DFT results

WC gives Mg2 Si1 (Fm-3m) a unit-cell volume (12 atoms) of 257.0 Å³.
r²SCAN+rVV10 gives In1 Sn1 Te3 (C2/m) a unit cell volume of 651.2 Å³ and a number of formula units Z of 4.
rMS-RPBEl gives Au1 Zn4 Zr1 (P6/mmm) a conventional cell volume (6 atoms) of 96.55 Å³ and a volume per atom of 16.09 Å³.
r2SCAN predicts that Al1 Au2 Zn3 (Cmcm) has a conventional cell volume (Z = 4) of 427.2 Å³.
r2SCAN predicts that Co1 Mn1 Si2 (P2<sub>1</sub>) has a cell volume of 88.88 Å³ and a number of formula units Z of 2.
MACE-MPA-0 (machine-learned potential) predicts that LaCuS2 (P3m1) has a unit cell volume (4 atoms) of 92.78 Å³.
r2SCAN gives Cd1 Cu1 Ge1 Li1 S4 (Pna2<sub>1</sub>) a volume of the unit cell of 659.2 Å³ and a number of atoms in the cell of 32.
PBEsol predicts that α-Ge<sub>3</sub>N<sub>4</sub> has a conventional cell volume (Z = 4) of 349.1 Å³ and a volume per atom of 12.47 Å³.
HSE06 gives Sr5Si2N6 (C2/c) a conventional cell volume (Z = 4) of 858.5 Å³.
r²SCAN+rVV10 predicts that Be12Hf13Te12 (Pmmn) has a cell volume V (Z = 2) of 1514 Å³ and a volume per atom of 20.46 Å³.
r2SCAN gives LuSnSbO6 (P21/c) a unit cell volume (Z = 4) of 442.1 Å³.
r2SCAN gives O3 Sc1 Zr1 (R32) a conventional cell volume (hexagonal axes, Z = 6) of 368.7 Å³ and a volume per atom of 12.29 Å³.